Calculated properties

Mg1 Nd3 in Pm-3m; GGA-PBE (remark: 4f moments left out); magnetic moment: 0.00 μB/formula unit
F4 N2 V1 in P-1; r²SCAN+D3(BJ) (remark: another spin order may be lower); magnetic moment: 1.00 μB/formula unit
Ag2 Cs2 Pa1 Se4 in C2/m; r²SCAN+rVV10; magnetic moment: 0.00 μB/formula unit
As1 In1 Mg2 Te2 in Cmc2_1; r²SCAN+rVV10; magnetic moment: 0.00 μB/formula unit
Al1 Co1 Ir1 Zr1 in F-43m; r²SCAN; magnetic moment: 0.00 μB/formula unit
LiNiOF in Pmmn; r²SCAN+U; magnetic moment: 0.00 μB/formula unit
In1 Ru4 Zr3 in Im-3m; r²SCAN; magnetic moment: 0.00 μB/formula unit
Ba1 Co2 O5 Ru1 in P1; r²SCAN+U; magnetic moment: 0.52 μB/formula unit
As4 Cs1 Nd1 Ru4 in P4/mmm; r²SCAN (remark: 4f moments left out); magnetic moment: 0.00 μB/formula unit
Mn11Fe2Al2Si3 in I-4m2; r²SCAN; magnetic moment: 6.35 μB/formula unit
chalcopyrite TlAgSe2; HSE; magnetic moment: 0.00 μB/formula unit
TlCu12In6Al5S24 in P1; r²SCANh; magnetic moment: 0.00 μB/formula unit
Al3 Hf2 Ir1 in R-3m; r²SCAN; magnetic moment: 0.00 μB/formula unit
TbPt3H in R3m; r²SCAN (remark: 4f moments left out); magnetic moment: 0.00 μB/formula unit
Y3AlN2 in P63/mmc; r²SCAN+rVV10; magnetic moment: 0.00 μB/formula unit
Br7 Ge2 Na3 in C2/m; r²SCAN+rVV10; magnetic moment: 0.00 μB/formula unit
Cs3 O6 Pr1 Sb2 in P-3m1; r²SCAN+rVV10 (remark: 4f moments left out); magnetic moment: 0.00 μB/formula unit
Ba2 H5 K1 Pd1 in I4/mcm; r²SCAN; magnetic moment: 0.00 μB/formula unit
Tl2Pd5Se6 in R-3m; GGA-PBEsol; magnetic moment: 0.00 μB/formula unit
Co1 Cr1 Rb2 S4 in C2; r²SCAN; magnetic moment: 1.00 μB/formula unit
OsO2F in C2221; r²SCAN; magnetic moment: 0.00 μB/formula unit
Cu3 Mg1 O4 in Amm2; rev-vdW-DF2 (remark: another spin order may be lower); magnetic moment: 0.90 μB/formula unit
O5 Ru1 Sr2 in P4/mcc; r²SCAN; magnetic moment: 0.00 μB/formula unit
B1 Pt1 Te3 in R-3; HSE06+D3; magnetic moment: 0.00 μB/formula unit
MgCuZn3O5 in Imm2; HSE (remark: another spin order may be lower); magnetic moment: 1.0 μB/formula unit
YMn3Ge2 in C2/m; r²SCAN; magnetic moment: 0.00 μB/formula unit
Na1 Ni3 O6 in C2/m; r²SCAN+U; magnetic moment: 3.0 μB/formula unit
CoPt3Cu8Al2 in Pm; HSE (remark: another spin order may be lower); magnetic moment: 2.51 μB/formula unit
AlPCl8 in P-4; GGA-PBE; magnetic moment: 0.00 μB/formula unit
Ba2InNbO6 in Fm-3m; HSE; magnetic moment: 0.00 μB/formula unit
Re1 Te2 in Pa-3; GGA-PBEsol; magnetic moment: 0.81 μB/formula unit
C2 Hf1 Ta1 in R-3m; GGA-PBEsol; magnetic moment: 0.00 μB/formula unit